| Formula | Space group | Theory | Result |
|---|---|---|---|
| orthorhombic Mg₃In₂AlP₃Se₃ | Pmn2₁ | r2SCAN+rVV10 | volume of the conventional unit cell 596.6 Å³; number of atoms in the cell 24 |
| KCu3O2 | R-3m | DFT (PBE) | volume of the conventional unit cell (hexagonal axes) 315.6 Å³; number of atoms in the cell 18; volume per atom 17.53 Å³ |
| rhombohedral Sc₄Ag₃Al | R-3m | r2SCAN meta-GGA | volume of the conventional unit cell (hexagonal axes, 24 atoms) 477.1 Å³; volume per atom 19.88 Å³ |
| tetragonal La₄Rh₄PbSi₃ | I4mm | HSE06 hybrid DFT | volume of the conventional unit cell 549.6 Å³; number of atoms in the cell 24; volume per atom 22.90 Å³ |
| rhombohedral NiO | R-3m | rigid-ion Morse (force field) | volume of the conventional unit cell (hexagonal axes) 55.16 Å³; number of atoms in the cell 6; volume per atom 9.193 Å³ |
| orthorhombic ZrW₃Si₄ | Cmc2₁ | MACE-MPA-0 (machine-learned potential) | volume of the conventional unit cell (32 atoms) 481.7 Å³ |
| YScInN3 | P3m1 | vdW-DF2 | volume of the conventional unit cell 84.08 Å³; number of formula units Z 1; volume per atom 14.01 Å³ |
| orthorhombic Sc₄AsSb₃ | Cmmm | r2SCAN+SOC | volume of the conventional unit cell (16 atoms) 386.5 Å³ |